DFT results

We ran MVS on LaCo in P63/mmc (remark: doubtful) and found that its magnetic moment is 0.2 μB/atom. When CaLa₉Sn₂ in P4/mmm is calculated with r²SCAN, the states at Fermi level with spin-orbit coupling is 1.18 per eV per atom. When MnNi₄ in I4/m is calculated with r²SCAN, the volume is 11 Å³/atom. We ran PBEsol on Hf₂RuCu in Fm3̄m and found that its volume is 17 Å³/atom. We ran r²SCAN on FeCo₂ in P4/mmm and found that its formation energy is -0.1 eV/atom. We ran r²SCAN on Pb2In(PO4)(P2O7) in P21/c and found that its elastic constant (C44) is 27.2 GPa, its elastic constant (C55) is 31.1 GPa, its elastic constant (C66) is 32.0 GPa, its elastic constant (C15) is 4.9 GPa, its elastic constant (C25) is 6.4 GPa and its elastic constant (C35) is 15.1 GPa. We ran r²SCAN on PbVO₂(SeO₃)F in Pbca and found that its electrons per atom (filled shells, Pb 6s) is 1.9, its band centre from the valence band top (filled shells, Pb 6s) is -4.68 eV, its electrons per atom (filled shells, Pb 6p) is 0.7, its band centre from the valence band top (filled shells, Pb 6p) is -3.35 eV, its electrons per atom (filled shells, V 3d) is 2.9 and its band centre from the valence band top (filled shells, V 3d) is -3.13 eV. We ran r2SCAN+rVV10 on Al₂S₃ in Cmc2₁ and found that its hole mass (along b) is 0.65 m_e, its hole mass (along a) is 2.5 m_e and its hole mass (along c) is 3.9 m_e. When TlIn₂I₃ in Cmcm is calculated with r2SCAN+rVV10, the bulk modulus is 18 GPa. When ScW₂B₆ in R3̄m is calculated with r²SCAN, the density is 9.47 g/cm³, the energy above competing phases is 15 meV/atom, the cohesive energy is 6.94 eV/atom and the states at Fermi level is 0.18 per eV per atom. When Mg2Mn2VO5 in Immm is calculated with r2SCAN+U, the magnetic moment is 0.0 μB/atom. When NbPt4Se8Te2 in P3m1 (at 0.5 GPa) is calculated with r2SCAN+D3(BJ), the density of states within about 0.4 eV of the Fermi level is 0.314 states/eV per atom. When Gd3SbO3 in C2/m is calculated with r²SCAN, the energy above hull is 13 meV/atom, the cohesive energy is 6.34 eV/atom, the density is 7.89 g/cm³ and the formation energy with spin-orbit coupling is -3.032 eV/atom. When Ti₃Co₂Ir in P3̄m1 is calculated with r²SCAN, the log moment slope with log volume is 1.52 and the hydrostatic bulk modulus is 188 GPa. When a Sn_Bi center in monoclinic Bi₄Ti₃O₁₂ (site 2a at 0.45 0.25 0.74) is calculated with HSE06, the transition level above valence band (+1/-1) is 2.43 eV and the transition level below conduction band (+1/-1) is 1.40 eV. When VGeO₄ in I4̄ is calculated with HISS, the elastic constant C44 is 10.31 GPa, the largest spin moment on one atom is 0.799 μB, the Poisson's ratio (Hill average) is 0.221, the longitudinal speed of sound in a polycrystal is 3.735 km/s, the transverse speed of sound in a polycrystal is 2.236 km/s and the elastic Debye temperature is 278.2 K.